Simulation summary

Crystal; Symmetry; Functional; Result
Y2Pd3CuGe4; P-4m2; r²SCAN; "interband contribution to ε2 at 3 eV 9.3; interband contribution to ε2 at 5 eV 7.5"
Gd2YN3; P-3m1, no. 164; r²SCAN; "interband contribution to ε2 at 0.5 eV 4.5; interband contribution to ε2 at 0.75 eV 5.4; interband contribution to ε2 at 1 eV 4.7; interband contribution to ε2 at 1.25 eV 4.9; interband contribution to ε2 at 1.5 eV 5.6; interband contribution to ε2 at 2 eV 5.4"